Computed values

Crystal  Space group  Case  Method  Remark  Result
orthorhombic sodium niobium oxide (NaNb3O8)  Ibam  free holes  r²SCAN + spin-orbit coupling  -  Seebeck coefficient at 600 K (doping 1e+18 per cm³) 754 μV/K; Seebeck coefficient at 600 K (doping 1e+19 per cm³) 556 μV/K; Seebeck coefficient at 600 K (doping 1e+20 per cm³) 357 μV/K; Seebeck coefficient at 600 K (doping 1e+21 per cm³) 159 μV/K
Zn2VN3  Cmc21  holes  r²SCAN + spin-orbit coupling  -  Seebeck coefficient at 600 K (doping 1e+18 per cm³) 684 μV/K; Seebeck coefficient at 600 K (doping 1e+19 per cm³) 486 μV/K; Seebeck coefficient at 600 K (doping 1e+20 per cm³) 291 μV/K; Seebeck coefficient at 600 K (doping 1e+21 per cm³) 122 μV/K
La2PtO4  Cmce  holes  r²SCAN + spin-orbit coupling  The undoped crystal's own electrons and holes change the coefficient by 10 μV/K or more up to 10¹⁸ per cm³ at 600 K and up to 10²⁰ at 900 K, and the second set's often at heavier doping and lower temperature too. Those values, of which some even have their sign reversed, hang on the gap, and on giving electrons and holes the same relaxation time. r2SCAN usually makes a gap too narrow. HSE06 gives these bands a gap of 1.76 eV  Seebeck coefficient at 600 K (doping 1e+18 per cm³) 396 μV/K; Seebeck coefficient at 600 K (doping 1e+19 per cm³) 620 μV/K; Seebeck coefficient at 600 K (doping 1e+20 per cm³) 430 μV/K; Seebeck coefficient at 600 K (doping 1e+21 per cm³) 232 μV/K
ZnGeO3  Pnma  electrons  r²SCAN + spin-orbit coupling  -  Seebeck coefficient at 600 K (doping 1e+18 per cm³) -409 μV/K; Seebeck coefficient at 600 K (doping 1e+19 per cm³) -218 μV/K; Seebeck coefficient at 600 K (doping 1e+20 per cm³) -73 μV/K
AgScS2  P-3m1  electrons  r²SCAN + spin-orbit coupling  The undoped crystal's own electrons and holes change the coefficient by 10 μV/K or more up to 10¹⁸ per cm³ at 900 K, and the second set's often at heavier doping and lower temperature too. Those values hang on the gap, and on giving electrons and holes the same relaxation time. r2SCAN usually makes a gap too narrow. HSE06 gives these bands a gap of 1.91 eV  Seebeck coefficient at 600 K (doping 1e+18 per cm³) -633 μV/K; Seebeck coefficient at 600 K (doping 1e+19 per cm³) -436 μV/K; Seebeck coefficient at 600 K (doping 1e+20 per cm³) -245 μV/K; Seebeck coefficient at 600 K (doping 1e+21 per cm³) -101 μV/K
tetragonal AgGa5Se4S4  P-42m  free carriers (electrons)  r²SCAN + spin-orbit coupling  The undoped crystal's own electrons and holes change the coefficient by 10 μV/K or more up to 10¹⁸ per cm³ at 900 K, and the second set's often at heavier doping and lower temperature too. Those values hang on the gap, and on giving electrons and holes the same relaxation time. r2SCAN usually makes a gap too narrow. HSE06 gives these bands a gap of 1.49 eV  Seebeck coefficient at 600 K (doping 1e+18 per cm³) -398 μV/K; Seebeck coefficient at 600 K (doping 1e+19 per cm³) -212 μV/K; Seebeck coefficient at 600 K (doping 1e+20 per cm³) -107 μV/K
monoclinic magnesium molybdenum nitride (Mg3MoN4)  C2/m  free holes  r²SCAN + spin-orbit coupling  -  Seebeck coefficient at 600 K (doping 1e+18 per cm³) 595 μV/K; Seebeck coefficient at 600 K (doping 1e+19 per cm³) 398 μV/K; Seebeck coefficient at 600 K (doping 1e+20 per cm³) 209 μV/K; Seebeck coefficient at 600 K (doping 1e+21 per cm³) 74 μV/K
orthorhombic PbGaO(BO3)  Pnma  free carriers (electrons)  r²SCAN + spin-orbit coupling  -  Seebeck coefficient at 600 K (doping 1e+18 per cm³) -705 μV/K; Seebeck coefficient at 600 K (doping 1e+19 per cm³) -507 μV/K; Seebeck coefficient at 600 K (doping 1e+20 per cm³) -310 μV/K; Seebeck coefficient at 600 K (doping 1e+21 per cm³) -122 μV/K
trigonal strontium calcium magnesium fluoride (SrCaMgF6)  P-31c  free carriers (electrons)  r²SCAN + spin-orbit coupling  -  Seebeck coefficient at 600 K (doping 1e+18 per cm³) -507 μV/K; Seebeck coefficient at 600 K (doping 1e+19 per cm³) -311 μV/K; Seebeck coefficient at 600 K (doping 1e+20 per cm³) -135 μV/K
hexagonal Sn6SiO8  P63mc  free holes  HSE06 + spin-orbit coupling  -  Seebeck coefficient at 600 K (doping 1e+18 per cm³) 761 μV/K; Seebeck coefficient at 600 K (doping 1e+19 per cm³) 562 μV/K; Seebeck coefficient at 600 K (doping 1e+20 per cm³) 363 μV/K; Seebeck coefficient at 600 K (doping 1e+21 per cm³) 159 μV/K
trigonal Ca3Ga3SbSi2O14  P321  free carriers (electrons)  HSE06 + spin-orbit coupling  -  Seebeck coefficient at 600 K (doping 1e+18 per cm³) -481 μV/K; Seebeck coefficient at 600 K (doping 1e+19 per cm³) -286 μV/K; Seebeck coefficient at 600 K (doping 1e+20 per cm³) -116 μV/K
monoclinic indium aluminum tin fluoride (InAlSnF6)  Cm  free carriers (electrons)  r²SCAN + spin-orbit coupling  -  Seebeck coefficient at 600 K (doping 1e+18 per cm³) -643 μV/K; Seebeck coefficient at 600 K (doping 1e+19 per cm³) -446 μV/K; Seebeck coefficient at 600 K (doping 1e+20 per cm³) -258 μV/K; Seebeck coefficient at 600 K (doping 1e+21 per cm³) -120 μV/K